Calculated properties

Crystal; Space group; Case; Method; Remark; Result
o'-P2O5; Pnma; O vacancy, site 8d at 0.13 0.0 0.29; r²SCAN+rVV10 with HSE06 band edges; -; PL FWHM (300 K, hole capture, initial charge -1) 0.91 eV
diamond (C); -; substitutional palladium atom (Pd_C); DD-RSH-CAM; -; full width at half maximum of the emission band at room temperature for electron capture at charge +1 0.38 eV
tetragonal Zr3SiO8; I-42m, No. 121; niobium dopant on a zirconium site (Nb_Zr), Wyckoff position 4d (0, 0.5, 0.25); r²SCAN with HSE06 band edges; -; PL FWHM (300 K, hole capture, initial charge 0) 0.67 eV
scheelite-type SrWO4; -; chlorine dopant on an oxygen site (Cl_O); r²SCAN with HSE06 band edges; -; PL FWHM (300 K, hole capture, initial charge 0) 0.63 eV
orthorhombic CaIn2S4; Cccm, No. 66; nickel dopant on an indium site (Ni_In); r²SCAN with HSE06 band edges; -; full width at half maximum of the emission band at room temperature for electron capture at charge 0 0.40 eV
tetragonal CaAg2O4; I4_1/a, No. 88; lithium dopant on a calcium site (Li_Ca); r²SCAN with HSE06 band edges; further charges may be stable; full width at half maximum of the emission band at room temperature for electron capture at charge 0 0.27 eV
cubic Li3AlN2; Ia-3, No. 206; nitrogen monovacancy (V_N), on the 8a site, fractional coordinates 0, 0, 0; r²SCAN with HSE06 band edges; -; full width at half maximum of the emission band at room temperature for electron capture at charge +2 0.55 eV
pyrite-type PtP2; Pa-3; interstitial H; r²SCAN with HSE06 band edges; -; full width at half maximum of the emission band at room temperature for electron capture at charge 0 0.40 eV
orthorhombic La3CuO2S3; Pnma, No. 62; cobalt dopant on a copper site (Co_Cu); r²SCAN with HSE06 band edges; further charges may be stable; PL FWHM (300 K, hole capture, initial charge 0) 0.34 eV
alpha-HfW2O8; -; chlorine dopant on an oxygen site (Cl_O), on the 4a site, fractional coordinates 0.48, 0.48, 0.48; r²SCAN with HSE06 band edges; further charges may be stable; PL FWHM (300 K, hole capture, initial charge 0) 0.68 eV
cubic Hf3N4; I-43d, No. 220; hafnium monovacancy (V_Hf); r²SCAN with HSE06 band edges; -; full width at half maximum of the emission band at room temperature for electron capture at charge +2 0.50 eV
h-BN; P63/mmc; Co on B's site; r²SCAN+rVV10 with HSE06 band edges; -; full width at half maximum of the emission band at room temperature for electron capture at charge +1 0.52 eV
NaGaO2; Pna21; Mg on Ga's site; r²SCAN with HSE06 band edges; further charges may be stable; full width at half maximum of the emission band at room temperature for electron capture at charge 0 0.63 eV
monoclinic Al2Si2O7; C2/c, No. 15; silicon monovacancy (V_Si); r²SCAN with HSE06 band edges; further charges may be stable; PL FWHM (300 K, hole capture, initial charge -3) 0.67 eV
double perovskite Sr2MgWO6; I4/m, No. 87; magnesium antisite on the tungsten site (Mg_W); r²SCAN with HSE06 band edges; further charges may be stable; full width at half maximum of the emission band at room temperature for electron capture at charge -3 0.63 eV
SrMg2S3; P-3m1; S vacancy, site 1b at 0 0 0.5; r²SCAN with HSE06 band edges; further charges may be stable; PL FWHM (300 K, hole capture, initial charge +1) 0.50 eV
Bi12GeO20; I23; N on O's site, site 8c at 0.3 0.3 0.3; r²SCAN with HSE06 band edges; further charges may be stable; full width at half maximum of the emission band at room temperature for electron capture at charge 0 0.58 eV
zircon-type ScAsO4; I41/amd; Sc vacancy; r²SCAN with HSE06 band edges; further charges may be stable; full width at half maximum of the emission band at room temperature for electron capture at charge -2 0.70 eV
CaIn2F8; C2/m; Zr on In's site; r²SCAN with HSE06 band edges; further charges may be stable; PL FWHM (300 K, hole capture, initial charge 0) 0.90 eV
alpha-V2O5; Pmmn; interstitial H; r²SCAN+rVV10 with HSE06 band edges; -; PL FWHM (300 K, hole capture, initial charge 0) 0.42 eV
cubic Mg6GeO8; Fm-3m, No. 225; lithium dopant on a magnesium site (Li_Mg); r²SCAN with HSE06 band edges; further charges may be stable; full width at half maximum of the emission band at room temperature for electron capture at charge 0 0.77 eV
chalcopyrite ZnSiAs2; -; silicon antisite on the zinc site (Si_Zn); r²SCAN with HSE06 band edges; -; PL FWHM (300 K, hole capture, initial charge +1) 0.31 eV
trigonal Na14Mg2Te9; P-3, No. 147; praseodymium dopant on a sodium site (Pr_Na), Wyckoff position 6g (0.02, 0.35, 0.09); r²SCAN+rVV10 with HSE06 band edges; further charges may be stable; PL FWHM (300 K, hole capture, initial charge +1) 0.38 eV
wurtzite ZnS; P63mc; interstitial Zn; DFT-HSE06; further charges may be stable; PL FWHM (300 K, hole capture, initial charge +1) 0.44 eV
tetragonal YVO4; I4_1/amd, No. 141; native vanadium interstitial; r²SCAN with HSE06 band edges; further charges may be stable; full width at half maximum of the emission band at room temperature for electron capture at charge +3 0.53 eV
triclinic GeAt4O12; P-1, No. 2; tungsten dopant on an astatine site (W_At), 2i site at (0.49, 0.78, 0.73); r²SCAN with HSE06 band edges; -; PL FWHM (300 K, hole capture, initial charge -1) 0.54 eV
YAB (YAl3(BO3)4); R32, No. 155; zirconium dopant on an yttrium site (Zr_Y); r²SCAN with HSE06 band edges; -; PL FWHM (300 K, hole capture, initial charge 0) 0.74 eV
α-PbO2-type GeO2; -; native oxygen interstitial (O_i); r²SCAN with HSE06 band edges; further charges may be stable; full width at half maximum of the emission band at room temperature for electron capture at charge +1 0.75 eV
monoclinic AlTaO4; C2/m, No. 12; cobalt dopant on a tantalum site (Co_Ta); r²SCAN with HSE06 band edges; -; PL FWHM (300 K, hole capture, initial charge -2) 0.60 eV
CaHfS3; Pnma; interstitial Hf; r²SCAN with HSE06 band edges; further charges may be stable; PL FWHM (300 K, hole capture, initial charge +3) 0.40 eV
hexagonal SrCaP2; P-62m, No. 189; germanium dopant on a phosphorus site (Ge_P), site multiplicity 2, Wyckoff letter e, coordinates 0 0 0.19; r²SCAN+rVV10 with HSE06 band edges; -; PL FWHM (300 K, hole capture, initial charge -1) 0.26 eV
tetragonal Ba4TiSb4; P4_2/nmc, No. 137; interstitial hydrogen (H_i); r²SCAN+rVV10 with HSE06 band edges; -; PL FWHM (300 K, hole capture, initial charge 0) 0.26 eV